DFT results

compound & symmetry & case & functional & remark & result \\
\hline
PtNi$_{2}$Si$_{4}$ & R$\bar{3}$m & pressurized to 3 GPa & DFT-PBEsol & - & lowest zone-center optical phonon frequency (negative if imaginary) 76.59 cm-1 \\
half-Heusler ScRhTe & - & (001) plane strained biaxially by +0.75% & DFT-PBEsol & - & lowest zone-center optical phonon frequency (negative if imaginary) 174.1 cm-1 \\
CuAuSn & I4mm & - & hybrid DFT (HSE06) & - & lowest zone-center optical phonon frequency (negative if imaginary) 75.29 cm-1 \\
La$_{5}$In & P4/mmm & - & SevenNet-0 (machine-learned potential) & doubtful: it relaxed to a cell whose proportions differ from the given one's by over 8% & lowest zone-center optical phonon frequency (negative if imaginary) 19.88 cm-1 \\
SrMgTe$_{2}$ & R$\bar{3}$m & - & PET-OMAD-S (machine-learned potential) & - & lowest zone-center optical phonon frequency (negative if imaginary) 82.71 cm-1; average lattice thermal conductivity at 300 K 2.603 W/(m K); phonon thermal conductivity perpendicular to the c-axis at 300 K 2.328 W/(m K); κ$_{L}$,c(300 K) 3.154 W/(m K); Tr(κ$_{L}$)/3 at 300 K with zero isotopic mass variance 2.639 W/(m K) \\
Mg$_{2}$GeO$_{4}$ & C2/m & - & rigid-ion Morse (force field) & - & lowest zone-center optical phonon frequency (negative if imaginary) 145.9 cm-1 \\
Ra2ZnWO6 & Fm-3m & - & DFT-PBEsol & - & lowest zone-center optical phonon frequency (negative if imaginary) 97.46 cm-1 \\
Si$_{2}$CSn & Fmm2 & - & DFT-PBEsol & - & lowest zone-center optical phonon frequency (negative if imaginary) 133.4 cm-1 \\
ε-In$_{2}$S$_{3}$ & - & (10$\bar{1}$0) plane strained biaxially by +1% & DFT-PBEsol & - & lowest zone-center optical phonon frequency (negative if imaginary) 61.12 cm-1 \\
pyrite-type SnO$_{2}$ & - & under +2.25% shear between [110] and [001] & hybrid DFT (HSE06) & - & lowest zone-center optical phonon frequency (negative if imaginary) 109.7 cm-1 \\
In2Al2As3Sb & Pmm2 & - & DFT (r2SCAN) & - & lowest zone-center optical phonon frequency (negative if imaginary) 47.63 cm-1; average lattice thermal conductivity at 300 K 17.55 W/(m K); Tr(κ$_{L}$)/3 at 300 K with zero isotopic mass variance 17.64 W/(m K) \\
Ag2Fe2SeTe3 & C2 & - & MACE-MPA-0 (machine-learned potential) & not the ground state & lowest zone-center optical phonon frequency (negative if imaginary) 38.18 cm-1 \\
HfTiTaPd & P4mm & - & SevenNet-0 (machine-learned potential) & doubtful: it relaxed to a cell whose proportions differ from the given one's by over 8% & lowest zone-center optical phonon frequency (negative if imaginary) 79.13 cm-1 \\
Ca$_{2}$HgO$_{3}$ & R$\bar{3}$m & lattice fixed to that of Cd$_{2}$HgO$_{3}$ & DFT (r2SCAN) & - & lowest zone-center optical phonon frequency (negative if imaginary) 96.00 cm-1 \\
La$_{10}$PN & P2/m & - & DFT-PBEsol & - & lowest zone-center optical phonon frequency (negative if imaginary) 15.94 cm-1 \\
MgAu$_{6}$In & P$\bar{6}$m2 & - & PET-OMAD-S (machine-learned potential) & - & lowest zone-center optical phonon frequency (negative if imaginary) 53.70 cm-1 \\